Simulation summary

1. Ti2MoIn [P4/mmm]: r2SCAN meta-GGA optical reflectivity R at 450 nm 53 %, optical reflectivity R at 550 nm 55 %, optical reflectivity R at 633 nm 53 %, optical reflectivity R at 650 nm 53 %
2. Ho6Co2Ga [Immm]: r2SCAN meta-GGA (remark: metallic, and in good metals electrons carry most of the heat) Pugh ratio (K/G) 1.83, longitudinal sound velocity vL 3.31 km/s, transverse elastic wave velocity vt 1.86 km/s, mean sound speed 2.07 km/s, Debye temperature (ΘD) 215 K, minimum lattice thermal conductivity 0.47 W/m-K
3. RaPbSn [P3m1]: r2SCAN meta-GGA energy above hull (E_hull) 7 meV/atom, cohesive energy per atom 3.10 eV per atom, D_calc 7.76 g/cm³, formation energy with SOC -0.593 eV per atom
4. Pd7Se4 [P2_12_12]: HSE06 hybrid DFT theoretical bandgap energy 0.00 eV
5. Li2B6O9F2 [Cc], holes: r²SCAN with spin–orbit coupling (remark: The holes are so heavy that they may hop rather than move in bands, which the calculation assumes) thermopower at 600 K for a doping level of 1e+18 cm⁻³ 771 μV K⁻¹, thermopower at 600 K for a doping level of 1e+19 cm⁻³ 572 μV K⁻¹, thermopower at 600 K for a doping level of 1e+20 cm⁻³ 374 μV K⁻¹, thermopower at 600 K for a doping level of 1e+21 cm⁻³ 172 μV K⁻¹
6. Y5Co2 [C2/c]: r2SCAN meta-GGA average net Bader charge per Y atom 1.07 e, average net Bader charge per Co atom -2.67 e
7. Co2VGa [Fm-3m]: r2SCAN meta-GGA average Bader volume per Co atom 12.5 Å^3, average Bader volume per V atom 9.6 Å^3, average Bader volume per Ga atom 12.1 Å^3
8. thorium oxide telluride (ThOTe) [P4/nmm], calculated at 300 K: r²SCAN+rVV10 3rd-order/2nd-order force ratio in percent for thermal displacements with classical statistics 12, 100 × τ_4ph⁻¹/τ_total⁻¹ for heat-carrying modes 7, coherences' conductivity κC as a percentage of total lattice thermal conductivity 3
9. Rb2CdPuO6 [Fm-3m]: r2SCAN meta-GGA formation energy from the elements -1.91 eV per atom
10. W3MoSe2Te6 [P3m1], +2.4% axial strain in the [1-100] direction: r²SCAN+rVV10 (remark: without LO-TO splitting) highest phonon wavenumber at q = 0 (without LO–TO splitting) 294 cm^-1
11. Li2TlCrBr6 [R3]: r²SCAN+U+rVV10 conduction-band effective mass 2.40 mₑ
12. CsIF4 [I4/mcm]: HSE06 hybrid DFT theoretical bandgap energy 4.66 eV
13. NiSi2(111) contact to Si(111) in the type-B epitaxial orientation, with selenium substituted for silicon at the interface, 1.95 × 10¹⁴ atoms per square centimeter: HSE06 hybrid DFT (remark: an idealized interface; the same calculation in r2SCAN failed its lab check) ΦBn 0.37 eV, Schottky barrier height for holes 0.78 eV
14. Bi14O14(TeO3)4TeSe2 [Fmm2]: r²SCAN+rVV10 cell volume per atom 17.1 Å^3/atom
15. Li2ZrTeO6 [R3]: r²SCAN+rVV10 compression modulus 137 GPa
16. rhenium ditelluride (ReTe2) [P-1]: r²SCAN+rVV10 elastic stiffness constant C45 -0.4 GPa, elastic stiffness constant C46 -0.1 GPa, elastic stiffness constant C56 -0.2 GPa
17. diantimony trioxide (Sb2O3) [Fd-3m]: r²SCAN+rVV10 O quadrupolar coupling constant CQ (absolute value) 6.14 MHz, O NQR frequency ν_NQR (highest line) 1.70 MHz
18. Rb3TeO3F3 [R3]: SevenNet-l3i5 (machine-learned potential) formation energy from the elements -1.99 eV per atom
19. Hg2GeSiAs4 [I-4], -2% axial strain in the [001] direction: GGA-PBEsol lowest zone-center optical phonon frequency (negative if imaginary) 22.50 cm^-1
20. La6Ni2Ge [Immm]: r2SCAN meta-GGA average Bader volume per La atom 29.0 Å^3, average Bader volume per Ni atom 22.9 Å^3, average Bader volume per Ge atom 37.9 Å^3
21. BaMnOsO6 [P312]: r2SCAN meta-GGA maximum site-projected spin moment 2.848 μB
22. Heusler Co2ZrAl: r2SCAN meta-GGA elastic stiffness constant C11 268 GPa, elastic stiffness constant C12 91.1 GPa, elastic stiffness constant C44 106 GPa
23. KTlWF6 [P-31c]: r²SCAN+U Vzz at the W nucleus 39.3 ×10²¹ V/m², EFG asymmetry (W) 0.00, Vzz at the F nucleus 8.10 ×10²¹ V/m², EFG asymmetry (F) 0.35
24. Ca3Cu2Al7 [R-3m], (10-11) surface, ending in half a plane of Ca over Al, Ca and Cu: r2SCAN meta-GGA outward displacement of the outermost Ca atoms relative to the slab centre -0.28 Å